Simulation summary

Crystal & Space group & Theory & Remark & Magnetic moment per formula unit [μB] \\
\hline
Na$_{3}$(SO$_{4}$)Br & R3m & DFT (PBE) & - & 0.00 \\
CaBr$_{2}$·2H$_{2}$O & C2/m & r2SCAN+D3 & - & 0.00 \\
Ga$_{2}$Al$_{7}$As$_{9}$ & P6$_{3}$cm & r2SCAN+rVV10 & - & 0.00 \\
FeMnB$_{2}$ & Pmn2$_{1}$ & DFT (PBE) & - & 3.19 \\
CuSe & Cmcm & r2SCAN+rVV10 & - & 0.00 \\
Ta$_{3}$FeNi & Cmme & DFT (r2SCAN) & another spin order may be lower & 1.70 \\
Ba$_{3}$Ga$_{4}$O$_{9}$ & P$\bar{1}$ & HSE06+D3 & - & 0.00 \\
Cu$_{2}$GeTe$_{2}$Se & Cc & DFT (r2SCAN) & - & 0.00 \\